First-principles data

| compound | symmetry | method | remark | result |
|---|---|---|---|---|
| W2ReS5Te | Cm | HSE06+D3(BJ) | - | cell volume V (Z = 2) 321.5 Å³ |
| TaNbN2 | P-6m2 | DFT (PBEsol) | - | cell volume V 41.78 Å³; number of formula units Z 1 |
| InGaAl2N4 | P-42m | DFT (PBE) | - | cell volume V 97.80 Å³; number of formula units Z 1 |
| Al2GaP2As | P3m1 | DFT (PBEsol) | - | cell volume V 127.0 Å³; number of formula units Z 1; volume per atom 21.16 Å³ |
| U3Zr4P8 | R-3m | r2SCAN meta-GGA | - | cell volume V (hexagonal axes) 958.0 Å³; number of formula units Z 3 |
| Cs3Sb2I9 | P-3m1 | revPBE | - | cell volume V (Z = 1) 787.6 Å³ |
| Ba2Sn | Pnma | r2SCAN meta-GGA | - | cell volume V 532.9 Å³; number of formula units Z 4 |
| CrPoO2 | R-3m | r²SCAN+U | - | cell volume V (hexagonal axes) 175.8 Å³; number of atoms in the cell 12; volume per atom 14.65 Å³ |
| ZrNb2C | Cmmm | r²SCAN+rVV10 | - | cell volume V 130.0 Å³; number of formula units Z 2 |
| BiPTe2I2 | Pm | HSE06+D3(BJ) | - | cell volume V (Z = 1) 194.2 Å³ |
| Ta2Nb4C3N3 | P3m1 | r2SCAN meta-GGA | - | cell volume V (12 atoms) 130.7 Å³; volume per atom 10.89 Å³ |
| LiMgRhSn | F-43m | r2SCAN meta-GGA | - | cell volume V (Z = 4) 258.7 Å³; volume per atom 16.17 Å³ |
| CdHg2SeTe2 | I-4m2 | r2SCAN meta-GGA | - | cell volume V 400.8 Å³; number of atoms in the cell 12 |
| Au2P2SeS3 | Cm | r²SCAN+D3(BJ) | - | cell volume V 358.6 Å³; number of atoms in the cell 16 |
| Pd2S2IBr3 | Pm | rVV10 | - | cell volume V (8 atoms) 197.8 Å³ |
| Pb2GaVO6 | P4/mmm | DFT (PBE) | - | cell volume V (Z = 1) 121.3 Å³ |
| Y3NiAg2 | C2/m | MACE-MPA-0 (machine-learned potential) | - | cell volume V (12 atoms) 274.1 Å³ |
| YSn | Cmcm | HSE06 hybrid DFT | - | cell volume V (Z = 4) 219.0 Å³; volume per atom 27.37 Å³ |
| In2Se (diindium selenide) | P-3m1 | DFT-LDA | - | cell volume V (Z = 1) 77.61 Å³ |
| ZrSnPtS6 | P3m1 | HSE06+D3(BJ) | - | cell volume V (9 atoms) 180.9 Å³ |
| In2N | I41/amd | r2SCAN meta-GGA | - | cell volume V 212.3 Å³; number of atoms in the cell 12 |
| NpI3 (neptunium(III) iodide) | P63/m | HSE06 hybrid DFT | not the ground state | cell volume V 309.6 Å³; number of formula units Z 2 |
| pyrite-type platinum diantimonide | - | BLYP | - | cell volume V 301.8 Å³; number of formula units Z 4; volume per atom 25.15 Å³ |
| MnFe3F10 | P1 | r²SCAN+U | - | cell volume V (14 atoms) 184.9 Å³; volume per atom 13.21 Å³ |
| NbPt4SSe9 | P3m1 | rev-vdW-DF2 | - | cell volume V (15 atoms) 315.7 Å³ |
| CsNaPdSi2 | P-6m2 | HSE06 hybrid DFT | - | cell volume V 187.3 Å³; number of formula units Z 1 |
| Li2TiCrSe4 | P2/m | r2SCAN meta-GGA | - | cell volume V (8 atoms) 150.7 Å³; volume per atom 18.84 Å³ |
| TaNb9 | P4/mmm | MACE-MPA-0 (machine-learned potential) | - | cell volume V 182.7 Å³; number of atoms in the cell 10 |
| CaRuO4 | Cmcm | r2SCAN meta-GGA | - | cell volume V (24 atoms) 307.2 Å³; volume per atom 12.80 Å³ |
| Ca2ZnTeO6 | P21/c | r2SCAN meta-GGA | - | cell volume V (20 atoms) 235.6 Å³; volume per atom 11.78 Å³ |
| Zr8C7N | Fm-3m | PET-OMAD-S (machine-learned potential) | - | cell volume V 806.5 Å³; number of atoms in the cell 64 |
| LuYIn6 | P4/mmm | PET-OMAD-S (machine-learned potential) | - | cell volume V 188.0 Å³; number of atoms in the cell 8 |